| compound | space group | system | method | remark | electronic heat capacity coefficient γ [mJ/(mol K²)] |
|---|---|---|---|---|---|
| Heusler VCo$_{2}$Ga | - | - | PBEsol+DMFT | - | 39.148 |
| Co$_{2}$GaGe$_{2}$ | P-3m1, No. 164 | - | PBEsol+DMFT | - | 4.540 |
| Ru$_{2}$CoCu | P-6m2, No. 187 | - | PBEsol+DMFT | - | 19.664 |
| Ca2Ni2O5 | P4/mmm | +3.6% biaxial strain in the (110) plane, other dimensions held | PBEsol+DMFT | doubtful: differences from other cells or methods may come from unequal k-meshes, smearings or other settings | 26.982 |
| CoCu3Al2 | C2/m | - | PBEsol+DMFT | - | 48.012 |
| MoPt3Zn2 | P4/mmm | - | PBEsol+DMFT | - | 7.182 |
| Co$_{3}$Si | Pm-3m, No. 221 | (111) in-plane biaxial strain of +1.5% | PBEsol+DMFT | - | 32.184 |
| Ti$_{3}$Cu$_{4}$ | I4/mmm, No. 139 | uniaxial [001] strain of -1% | PBEsol+DMFT | - | 15.400 |
| CoNi$_{3}$ | P-6m2, No. 187 | +1.5% biaxial strain parallel to (0001), zero out-of-plane strain | PBEsol+DMFT | - | 76.64 |
| VRuAu$_{2}$ | P4/mmm, No. 123 | - | PBEsol+DMFT | - | 31.112 |
| MgLaNi$_{2}$Ga$_{2}$ | P-3m1, No. 164 | (0001) in-plane biaxial strain of +2.4% | PBEsol+DMFT | - | 9.300 |
| Mg4NiPtS8 | C2/m | -0.8% uniaxial strain along [100] | PBEsol+DMFT | - | 9.14 |
| MgZrCo2Ni2 | P-4m2 | 2 + 2 superlattice | PBEsol+DMFT | - | 33.852 |
| VRu$_{3}$ | - | film, in (111) orientation,, ~9 Å thick, outermost Ru replaced by Ni | PBEsol+DMFT | - | 15.436 |
| TiTaIr$_{2}$ | P4/mmm, No. 123 | - | PBEsol+DMFT | - | 5.640 |
| SnV$_{2}$S$_{6}$ | C2/m, No. 12 | - | PBEsol+DMFT | - | 34.704 |